Simulation summary

monoclinic VSiO3 (#15), T/K = 600 by r2SCAN+U -> cubic forces at classical thermal displacements percent of harmonic 19, four phonon percent of heat carrying phonons scattering 7, tunnelling percent of conductivity 7
cubic Sr3In2Ge3O12 (#230), T/K = 300 by r2SCAN meta-GGA -> cubic forces at classical thermal displacements percent of harmonic 16, four phonon percent of heat carrying phonons scattering 3, tunnelling percent of conductivity 17
rhombohedral MnPSe3 (#148), T/K = 300 by r2SCAN+rVV10 -> cubic forces at classical thermal displacements percent of harmonic 17, four phonon percent of heat carrying phonons scattering 8, tunnelling percent of conductivity 4
tetragonal Zn2SiSe4 (#121), T/K = 600 by r2SCAN meta-GGA -> cubic forces at classical thermal displacements percent of harmonic 24, four phonon percent of heat carrying phonons scattering 17, tunnelling percent of conductivity 3
aragonite-type PrBO3, T/K = 600 by r2SCAN meta-GGA -> cubic forces at classical thermal displacements percent of harmonic 19, four phonon percent of heat carrying phonons scattering 12, tunnelling percent of conductivity 20
diopside (CaMgSi2O6), T/K = 600 by r2SCAN meta-GGA -> cubic forces at classical thermal displacements percent of harmonic 19, four phonon percent of heat carrying phonons scattering 15, tunnelling percent of conductivity 21
CrSi2-type TaGe2, T/K = 300 by r2SCAN meta-GGA -> cubic forces at classical thermal displacements percent of harmonic 14, four phonon percent of heat carrying phonons scattering 5, tunnelling percent of conductivity 2
cubic ordered In0.25Ga0.75N (#215), T/K = 300 by r2SCAN meta-GGA -> cubic forces at classical thermal displacements percent of harmonic 14, four phonon percent of heat carrying phonons scattering 5, tunnelling percent of conductivity 0.00